Simulation summary

formula & symmetry & system & functional & remark & calculated largest E$_g$ near the Fermi energy [eV] & calculated occupied-unoccupied gap [eV] \\
\hline
trigonal ordered Ge$_{0.125}$Si$_{0.875}$ & P3m1 & neutral Si vacancy defect (Vac$_{Si}$) (site 3 of 7), supercell of 32 atoms & HSE06@PBE & doubtful: the cell, or its vacuum, may be too small for this result & 1.057 & 1.057 \\